Formula; Space group; Case; Theory; Result
Au17 Sr2; R-3m; -; r²SCAN; calculated band gap with spin-orbit coupling 0.00 eV
Hf1 Mg4 Pt15; P4/mmm; -; r²SCAN; field gradient's asymmetry (Hf) 0.00
Cm6TeO12; R-3; -; r²SCAN; calculated band gap 1.8 eV
ordered Cs0.5Na0.5Sr3Nb8O16; Pm; -; r²SCAN; "shear modulus 67 GPa; Young's modulus 173 GPa"
La6 Sb1 Si2; Immm; -; r²SCAN; "magnetisation 0.10 T; spin polarisation at Fermi level 26 %"
Fe3 Mn1 Si4; R3; -; r²SCAN + SOC; "magnetic anisotropy constant 0.20 MJ/m³; magnetic anisotropy energy 0.028 meV per magnetic atom; magnetic anisotropy field 0.76 T; magnetic hardness parameter 0.75; bound on the energy product 91 kJ/m³; spin magnetisation 0.68 T"
Mn1 Ti1; Pm-3m; -; PBEsol+DMFT at 600 K with a fixed double counting, paramagnetic; "paramagnet's gap by DMFT 0.0 eV; mass enhancement by DMFT 1.55; electronic heat capacity coefficient γ by DMFT, per formula unit 10.9 mJ/(mol K²); largest instantaneous local moment along one axis by DMFT 2.07 μB; lasting local moment by DMFT 0.64 μB"
F6 Ra1 Rh1; R-3m; -; HSE; calculated least direct gap 2.23 eV
Au1 Co4 Zr1; F-43m; -; r²SCAN+rVV10; "density of states within about 0.4 eV of the Fermi level 0.988 states/eV per atom; spin polarisation near the Fermi level -55.70 %; largest spin moment on one atom 1.808 μB"
ordered Ba0.5Sr0.5Ga2O4; Imm2; -; r²SCAN; "refractive indices for light polarised (along a) 1.782; refractive indices for light polarised (along b) 1.824; refractive indices for light polarised (along c) 1.808"
Ga1 Ir1 Mg1 Ti1; F-43m; -; r²SCAN; "mean on site force constant (Mg) 134 N/m; mean on site force constant (Ti) 169 N/m; mean on site force constant (Ir) 113 N/m; mean on site force constant (Ga) 106 N/m"
Au8 Sn1; I4/mmm; -; HSE; density of states within about 0.2 eV of the Fermi level 0.238 states/eV per atom
lanthanum oxyhydride; P4/nmm; conduction-band electrons; HSE06 + SOC; "Seebeck coefficient at 600 K (doping 1e+18 per cm³) -520 μV/K; Seebeck coefficient at 600 K (doping 1e+19 per cm³) -324 μV/K; Seebeck coefficient at 600 K (doping 1e+20 per cm³) -146 μV/K; Seebeck coefficient at 600 K (doping 1e+21 per cm³) -70 μV/K"
RuCu3Ga5; I-4m2; -; r²SCAN; volume 16 Å³/atom
C1 Ca1 Na3 O7 P1; P2_1/m; -; r²SCAN; "electrons per atom (filled shells, C 2p) 1.4; band centre from the valence band top (filled shells, C 2p) -5.65 eV; electrons per atom (filled shells, P 3p) 1.1; band centre from the valence band top (filled shells, P 3p) -4.66 eV; electrons per atom (filled shells, O 2p) 5.0; band centre from the valence band top (filled shells, O 2p) -2.51 eV"
As6 Eu5 Sn2; Pbam; -; r²SCAN+rVV10; "nearest neighbours (Sn–As) 2.63 Å; nearest neighbours (Eu–As) 3.02 Å"